Calculated properties

- La4NBrCl4 (C2/m, monoclinic): r2SCAN+rVV10 Q_LSP (−ε′/ε″) at 633 nm 0.19, fraction of incident sunlight absorbed by an opaque specimen 65 %, visible light transmittance of a 10 nm film 71 %, width of the hyperbolic frequency range 0.57 eV, mean ε2 over 800–2500 nm (interband only, no Drude term) 7.3
- Sr2Pd2Sn (Fdd2): r2SCAN Q_LSP (−ε′/ε″) at 633 nm 0.43, fraction of incident sunlight absorbed by an opaque specimen 43 %, visible light transmittance of a 10 nm film 36 %, width of the hyperbolic frequency range 0.00 eV, mean ε2 over 800–2500 nm (interband only, no Drude term) 38